First-principles data

Task: estimate the r2SCAN result for LiTe2Yb in Imma, no. 74.
Answer: average volume per atom 27.6 A^3/atom

Task: estimate the r2SCAN result for P4Si2W in P6_3/mmc, no. 194.
Answer: average volume per atom 19.2 A^3/atom

Q: What does r2SCAN give for O4Sc2V in P-1, no. 2?
A: The average volume per atom is 11.3 A^3/atom.

Task: estimate the r2SCAN result for Cd2STe in I-42d, no. 122.
Answer: average volume per atom 29.9 A^3/atom